First-principles data

Task: estimate the r2SCAN+rVV10 result for triclinic C16H20CoMo6N6O22 (P-1, no. 2).
Answer: magnetisation μ0M 0.048 T

Q: What does r2SCAN give for trigonal Ba3Sc2NpO9 (P-3m1, no. 164)?
A: The magnetisation μ0M is 0.052 T.

Task: estimate the r2SCAN+rVV10 result for monoclinic Rb2BaUSe4 (P2/m, no. 10).
Answer: magnetisation μ0M 0.085 T

Q: What does r2SCAN give for tetragonal Ti3Fe4Ga (P4/mmm, no. 123)?
A: The magnetisation μ0M is 0.45 T and the Fermi-level spin polarization is -3 %.

Task: estimate the r2SCAN result for triclinic La4CuZnRh2O12 (P-1, no. 2).
Answer: magnetisation μ0M 0.14 T and Fermi-level spin polarization -100 %

Task: estimate the r2SCAN result for orthorhombic Sc3Sb2 (Pnma, no. 62).
Answer: magnetisation μ0M 0.085 T and Fermi-level spin polarization 2 %

Q: What does r2SCAN give for hexagonal La3Ni2Pt13 (P6/mmm, no. 191)?
A: The magnetisation μ0M is 0.026 T and the Fermi-level spin polarization is -13 %.

Q: What does r2SCAN give for tetragonal KNaGdNbO5 (P4/nmm, no. 129)?
A: The magnetisation μ0M is 0.62 T.

Task: estimate the r2SCAN+U result for cubic Fe2Sc2O7 (Fd-3m, no. 227).
Answer: magnetisation μ0M 0.82 T and Fermi-level spin polarization 100 %

Q: What does r2SCAN give for triclinic NpP2BrO8 (P-1, no. 2)?
A: The magnetisation μ0M is 0.12 T.

Q: What does r2SCAN give for tetragonal VFeRh2 (P4/mmm, no. 123)?
A: The magnetisation μ0M is 0.52 T and the Fermi-level spin polarization is -57 %.

Task: estimate the r2SCAN+U+rVV10 result for tetragonal Ca2NiO3Br (P4/nmm, no. 129).
Answer: magnetisation μ0M 0.11 T and Fermi-level spin polarization 100 %